DFT results

DFT-HSE06 predicts that Cs2V2TeSSe4 in P1 has a unit-cell volume of 329.0 Å³ and a number of formula units Z of 1.
r2SCAN+U gives Ru2VO5 in Pm a unit cell volume of 839.2 Å³ and a number of formula units Z of 10.